Calculated properties

## RuSbS (P21/c), P on S's site
r2SCAN with HSE06 band edges results
acceptor ionization energy (0/−): 0.05 eV
E$_{c}$ − ε(0/−): 1.49 eV

## Rb$_{2}$CdCl$_{4}$ (I4/mmm), Cl self-interstitial
HSE06 hybrid DFT results
remark: further charges may be stable
ε(+/−) − E$_{v}$: 1.45 eV
E$_{c}$ − ε(+/−): 3.13 eV

## Lu$_{5}$GaS$_{9}$ (P$\bar{1}$), Ga-on-S antisite defect, Wyckoff site 2i, x = 0.35, y = 0.68, z = 0.28
r2SCAN with HSE06 band edges results
ε(3+/2+) − E$_{v}$: 0.95 eV
E$_{c}$ − ε(3+/2+): 1.81 eV
ε(2+/+) − E$_{v}$: 1.31 eV
E$_{c}$ − ε(2+/+): 1.45 eV

## K3VO3S (P21/m), S vacancy
r2SCAN with HSE06 band edges results
remark: further charges may be stable
ε(+/0) − E$_{v}$: 2.49 eV
donor ionization energy (+/0): 1.84 eV

## ordered Mg$_{0.25}$Cd$_{0.75}$Te (P$\bar{4}$3m), Te-site vacancy
DD-RSH-CAM results
remark: further charges may be stable
ε(2+/0) − E$_{v}$: 1.35 eV
E$_{c}$ − ε(2+/0): 1.11 eV
ε(0/2−) − E$_{v}$: 2.18 eV
E$_{c}$ − ε(0/2−): 0.28 eV

## SrMgF$_{4}$ (Cmc2$_{1}$), Sc substituting for Mg
r2SCAN with HSE06 band edges results
ε(+/0) − E$_{v}$: 8.05 eV
donor ionization energy (+/0): 1.08 eV
acceptor ionization energy (0/−): 8.68 eV
E$_{c}$ − ε(0/−): 0.44 eV

## amorphous Al$_{2}$O$_{3}$, Te substituting for Al, avg. over sites
HSE06 hybrid DFT results
remark: this method failed its lab check; a learned potential made the glass
ε(3+/2+) − E$_{v}$: 0.91 eV
E$_{c}$ − ε(3+/2+): 4.55 eV
ε(2+/+) − E$_{v}$: 0.38 eV
E$_{c}$ − ε(2+/+): 5.08 eV
ε(+/0) − E$_{v}$: 3.72 eV
donor ionization energy (+/0): 1.75 eV

## In$_{2}$Ti$_{2}$O$_{7}$ (C2/m), In-site vacancy
r2SCAN with HSE06 band edges results
ε(2−/3−) − E$_{v}$: 1.86 eV
E$_{c}$ − ε(2−/3−): 3.00 eV

## amorphous SiO$_{2}$, Se substituting for O, avg. over sites
HSE06 hybrid DFT results
remark: this method failed its lab check; a learned potential made the glass; HSE06 spreads holes too much in silica; often metastable
acceptor ionization energy (0/−): 7.38 eV
E$_{c}$ − ε(0/−): 0.12 eV

## BaGeTeO$_{6}$ (P312), O self-interstitial
HSE06 hybrid DFT results
ε(2+/+) − E$_{v}$: 0.78 eV
E$_{c}$ − ε(2+/+): 4.24 eV
ε(+/0) − E$_{v}$: 1.84 eV
donor ionization energy (+/0): 3.18 eV
acceptor ionization energy (0/−): 3.78 eV
E$_{c}$ − ε(0/−): 1.24 eV

## SrSn$_{3}$S$_{4}$ (Pm), Li substituting for Sr
HSE06 hybrid DFT results
acceptor ionization energy (0/−): 0.00 eV
E$_{c}$ − ε(0/−): 1.08 eV

## zincblende ZnSe, Se self-interstitial
r2SCAN with HSE06 band edges results
ε(+/0) − E$_{v}$: 0.48 eV
donor ionization energy (+/0): 1.93 eV

## GaAl$_{2}$N$_{3}$ (Cm), N self-interstitial
HSE06 hybrid DFT results
remark: further charges may be stable
acceptor ionization energy (0/−): 2.88 eV
E$_{c}$ − ε(0/−): 1.81 eV

## Ba$_{2}$ZnSi$_{2}$O$_{7}$ (C2/c), Li substituting for Zn
r2SCAN with HSE06 band edges results
remark: further charges may be stable
acceptor ionization energy (0/−): 1.53 eV
E$_{c}$ − ε(0/−): 4.39 eV

## ordered Ga$_{0.25}$Al$_{0.75}$P (P$\bar{4}$3m), O substituting for P
HSE06 hybrid DFT results
ε(+/0) − E$_{v}$: 1.69 eV
donor ionization energy (+/0): 0.62 eV
acceptor ionization energy (0/−): 1.84 eV
E$_{c}$ − ε(0/−): 0.47 eV

## zincblende BN, Mg substituting for B neighboring C substituting for B
PBE0 results
ε(+/0) − E$_{v}$: 0.46 eV
ε(0/2−) − E$_{v}$: 5.90 eV

## LT-TiPtGe, Ti-site vacancy
HSE06 hybrid DFT results
ε(2+/+) − E$_{v}$: 0.33 eV
E$_{c}$ − ε(2+/+): 1.30 eV
ε(+/0) − E$_{v}$: 0.47 eV
donor ionization energy (+/0): 1.16 eV
acceptor ionization energy (0/−): 0.51 eV
E$_{c}$ − ε(0/−): 1.11 eV

## Ag$_{2}$ZnSiTe$_{4}$ (I$\bar{4}$), Co substituting for Zn
r2SCAN+rVV10 with HSE06 band edges results
acceptor ionization energy (0/−): 1.05 eV
E$_{c}$ − ε(0/−): 0.50 eV

## NbO(AsO4) (P4/n), interstitial As
HSE06 hybrid DFT results
ε(5+/3+) − E$_{v}$: 2.46 eV
E$_{c}$ − ε(5+/3+): 2.38 eV
ε(3+/+) − E$_{v}$: 3.57 eV
E$_{c}$ − ε(3+/+): 1.26 eV

## ordered In$_{0.5}$Al$_{0.5}$N (I$\bar{4}$2d), Sn substituting for In
r2SCAN with HSE06 band edges results
ε(+/0) − E$_{v}$: 2.51 eV
donor ionization energy (+/0): 0.03 eV

## zincblende InP, P-site vacancy neighboring C substituting for P
HSE06 hybrid DFT results
ε(2+/0) − E$_{v}$: 0.51 eV
E$_{c}$ − ε(2+/0): 0.85 eV

## Ca$_{2}$SnO$_{4}$ (Pbam), O-site vacancy, Wyckoff position 4g (0.23, 0.05, 0)
HSE06 hybrid DFT results
remark: further charges may be stable
ε(2+/+) − E$_{v}$: 2.98 eV
E$_{c}$ − ε(2+/+): 1.55 eV
ε(+/0) − E$_{v}$: 3.17 eV
donor ionization energy (+/0): 1.37 eV

## Ba$_{2}$P$_{2}$TeO$_{9}$ (P$\bar{1}$), Ba-on-Te antisite defect
DD-RSH-CAM results
ε(−/2−) − E$_{v}$: 2.84 eV
E$_{c}$ − ε(−/2−): 4.25 eV

## rocksalt LiH, Cr substituting for Li
r2SCAN with HSE06 band edges results
ε(5+/4+) − E$_{v}$: 0.16 eV
E$_{c}$ − ε(5+/4+): 3.81 eV
ε(4+/2+) − E$_{v}$: 0.34 eV
E$_{c}$ − ε(4+/2+): 3.63 eV
ε(2+/+) − E$_{v}$: 2.32 eV
E$_{c}$ − ε(2+/+): 1.65 eV

## hexagonal La$_{2}$O$_{3}$ (P$\bar{3}$m1), O-site vacancy neighboring Zr substituting for La
r2SCAN meta-GGA results
ε(3+/2+) − E$_{v}$: 3.21 eV
ε(2+/+) − E$_{v}$: 3.52 eV

## CoO$_6$Sr$_2$Ta (Fm$\bar{3}$m, #225), substitutional fluorine on the oxygen site
r2SCAN with HSE06 band edges results
ε(+/0) − E$_{v}$: 2.86 eV
donor ionization energy (+/0): 1.12 eV

## MgHgZn2Se4 (I-42m), Li on Mg's site
r2SCAN+rVV10 with HSE06 band edges results
ε(+/−) − E$_{v}$: 0.26 eV
E$_{c}$ − ε(+/−): 1.72 eV

## Sb$_{2}$AsS$_{2}$ (C2/m), Br substituting for S, Wyckoff site 4i, x = 0.2, y = 0, z = 0.74
DD-RSH-CAM results
remark: further charges may be stable
ε(+/0) − E$_{v}$: 0.55 eV
donor ionization energy (+/0): 0.00 eV

## β-LiAsSe$_{2}$, As-on-Li antisite defect
HSE06 hybrid DFT results
remark: further charges may be stable
ε(2+/+) − E$_{v}$: 1.20 eV
E$_{c}$ − ε(2+/+): 0.09 eV
ε(+/0) − E$_{v}$: 1.26 eV
donor ionization energy (+/0): 0.02 eV

## Ca3WO6 (P21/c), Nb on W's site
HSE06 hybrid DFT results
ε(+/−) − E$_{v}$: 1.25 eV
E$_{c}$ − ε(+/−): 3.49 eV

## ordered Ga$_{0.25}$Al$_{0.75}$N (P$\bar{4}$3m), N-on-Ga antisite defect
r2SCAN with HSE06 band edges results
ε(2+/+) − E$_{v}$: 1.25 eV
E$_{c}$ − ε(2+/+): 3.38 eV
ε(+/0) − E$_{v}$: 2.21 eV
donor ionization energy (+/0): 2.42 eV
acceptor ionization energy (0/−): 2.87 eV
E$_{c}$ − ε(0/−): 1.76 eV

## BiSiTe$_{3}$ (P$\bar{3}$1m), H interstitial
r2SCAN+rVV10 with HSE06 band edges results
ε(+/−) − E$_{v}$: 0.38 eV
E$_{c}$ − ε(+/−): 0.80 eV